Calculated properties

Compound	Space group	Functional	Remark	Result
tetragonal Si3 Sn1	P-4m2	RPBE	-	cell volume V 97.58 Å³; number of formula units Z 1
orthorhombic N1 Ti1 V1	Cmmm	PET-OMAD-S (machine-learned potential)	-	cell volume V 134.1 Å³; number of formula units Z 4
Ga2In5As2Sb5	R3m	PET-OMat-S (machine-learned potential)	-	cell volume V (hexagonal axes, Z = 3) 1373 Å³; volume per atom 32.68 Å³
tetragonal H4 Hf1 Nb2	I41/a	DFT-PBEsol	-	cell volume V 262.9 Å³; number of formula units Z 4
orthorhombic La2 S2 Te1	Fmmm	SevenNet-0 (machine-learned potential)	-	cell volume V (Z = 4) 612.2 Å³
orthorhombic Au1 Ge1 La2	Amm2	HISS	-	cell volume V (Z = 2) 223.8 Å³
Hf2Ir2Co2InSn	P-4m2	PET-OMat-S (machine-learned potential)	-	cell volume V (8 atoms) 132.3 Å³; volume per atom 16.54 Å³
tetragonal O6 Sr2 Ta1 Y1	I4/m	DFT-r2SCAN	-	cell volume V (20 atoms) 282.4 Å³; volume per atom 14.12 Å³
rhombohedral ordered Sn0.5Ge0.125Si0.375	R3m	DFT-PBEsol	-	cell volume V (hexagonal axes, 24 atoms) 651.5 Å³
monoclinic ordered Sn0.25Si0.75O2	C2	rigid-ion Morse (force field)	-	cell volume V (24 atoms) 354.5 Å³
tetragonal Mo1 Nb2 V1	P4/mmm	HSE12s	-	cell volume V (4 atoms) 63.66 Å³; volume per atom 15.92 Å³
tetragonal Ag1 Ge2 Zr1	P4/nmm	DFT-PBEsol	-	cell volume V 140.3 Å³; number of atoms in the cell 8; volume per atom 17.54 Å³
wurtzite MgTe	-	DFT-PBEsol	-	cell volume V (4 atoms) 133.6 Å³; volume per atom 33.40 Å³
1T-ZrS2	P-3m1	rev-vdW-DF2	doubtful: two programs disagree under rev-vdW-DF2	cell volume V 67.15 Å³; number of atoms in the cell 3
orthorhombic Al3 Zr1	Fmmm	DFT-r2SCAN	-	cell volume V (Z = 8) 550.5 Å³
CsRbSF6	P3m1	DFT-HSE06	-	cell volume V 162.9 Å³; number of atoms in the cell 9
Th3P4-type La3S4	-	r2SCAN+rVV10	-	cell volume V 662.8 Å³; number of atoms in the cell 28
Cs2AgBiBr6	Fm-3m	DFT-PBEsol	-	cell volume V (Z = 4) 1400 Å³; volume per atom 35.01 Å³
triclinic Ag1 Ba1 F6	P-1	DFT-r2SCAN	-	cell volume V 115.4 Å³; number of atoms in the cell 8
trigonal Co2 Pd1 Pt1 Sn2	P3m1	PET-OMat-S (machine-learned potential)	-	cell volume V (Z = 1) 95.17 Å³
orthorhombic Cu1 La1 S1 Se1	Pnma	DFT-PBE	-	cell volume V 402.9 Å³; number of formula units Z 4; volume per atom 25.18 Å³
monoclinic Al1 F4 Hg1	C2/m	DFT-HSE06	-	cell volume V (Z = 4) 390.7 Å³
monoclinic N20 Na5 Ta12	C2/m	DFT-r2SCAN	-	cell volume V 890.2 Å³; number of formula units Z 2
orthorhombic Al2 As3 In2 P1	Amm2	PW91	-	cell volume V 406.9 Å³; number of atoms in the cell 16